DFT results

Compound  Space group  Functional  Result
IrNi3  P4/mmm  r²SCAN  unit cell volume (4 atoms) 46.73 Å³
NbPt3Si  C2/m  r²SCAN  volume of the unit cell (20 atoms) 307.2 Å³